Simulation summary

## Hg3GeTe2F6 (P-3m1)
r2SCAN+rVV10 results
mean Hg Bader volume: 27.4 Å^3
mean Ge Bader volume: 5.5 Å^3
mean Te Bader volume: 31.1 Å^3
mean F Bader volume: 14.5 Å^3

## Na2PbI4 (Cmmm, No. 65), O-for-I substitution, at (0.24, 0, 0), Wyckoff 4g, synthesis conditions most conducive to this defect
r2SCAN+rVV10 with HSE06 band edges results
remark: further charges may be stable
E_form at the VBM (q = 0): 2.19 eV
E_form at the VBM (q = -1): 3.00 eV

## BaPd2Si (R-3m, No. 166)
r2SCAN results
mean Ba Bader volume: 27.8 Å^3
mean Pd Bader volume: 22.1 Å^3
mean Si Bader volume: 18.7 Å^3

## γ-PdCl2, T/K = 600
r2SCAN+rVV10 results
median mean free path of heat-carrying phonons: 8.1 nm
median group velocity vg of the heat carriers: 1.9 km/s
τ_median of heat-conducting phonons: 3.3 ps

## Ti4AgIn3 (I4/mmm, No. 139)
r2SCAN results
ε2^inter(0.5 eV): 27
ε2^inter(0.75 eV): 43
ε2^inter(1 eV): 41
ε2^inter(1.25 eV): 28
ε2^inter(1.5 eV): 24
ε2^inter(2 eV): 19

## Cs2NaVS4 (P2_1/m, No. 11)
r2SCAN+rVV10 results
hole mass along the b-axis: 0.76 m_0
hole effective mass at 12° from [101]: 3.0 m_0
hole effective mass at 6° from [10−1]: 7.8 m_0

## K2PtO3 (P6_3/mcm, No. 193)
r2SCAN results
effective hole mass parallel to the ab plane: 14 m_0
hole effective mass along [001]: 1.1 m_0

## Ba5GeBr5 (C2/m, No. 12)
r2SCAN+rVV10 results
plasma frequency: 1.97 eV
RMS Fermi velocity: 4.40 ×10⁵ m/s
ρλ: 57.1 ×10⁻¹⁶ Ω m²
minimum unscreened plasma frequency: 1.65 eV
maximum plasma energy ħω_p: 2.27 eV
electrical resistivity times electron mean free path (ρ·λ) for transport along the best axis: 44.9 ×10⁻¹⁶ Ω m²